First-principles data

Compound	Symmetry	Case	Method	Remark	Energy of substitution [eV]
IrSr4O6	R-3c	P dopant on an O site, substitution level 1/24	r2SCAN+D3(BJ)-ATM	doubtful: it includes the strain energy of another functional's geometry	4.37
Ti2HfGeO8	Cm	Bi dopant on a Ti site (5-fold site), substitution level 1/6	vdW-DF-C09	doubtful: it includes the strain energy of another functional's geometry	8.03
TaY3O7	Cmcm	La dopant on an Y site (8-fold site), substitution level 1/12	r2SCAN meta-GGA	-	-0.10
YSi3	I4/mmm	Gd substituting for Y (site 1 of 2), 1 in 8	r2SCAN meta-GGA	-	0.05
Sr2Pd4Sn3As	P-4m2	Ni substituting for Pd (site 3 of 3), 1 in 16	MACE-MPA-0 (machine-learned potential)	-	0.67
Al2In2As3Sb	P3m1	Te dopant on a Sb site, substitution level 1/4	N12	doubtful	0.20
AlNb4C2P	P-6m2	Si dopant on an Al site, substitution level 1/4	DFT-LDA	doubtful: it includes the strain energy of another functional's geometry	-0.09
BiCa4Te2Br	I4/mmm	As dopant on a Bi site, substitution level 1/5	DFT (PBEsol)	-	-0.88